First-principles data

| crystal | space group | theory | result |
|---|---|---|---|
| FeRhNi4 | Amm2, #38 | PET-OMat-S (machine-learned potential) | volume of the conventional unit cell (12 atoms) 138.8 Å³ |
| Cs2CuIrCl6 | Fm-3m, #225 | DFT (PBEsol) | volume of the conventional unit cell (Z = 4) 936.3 Å³ |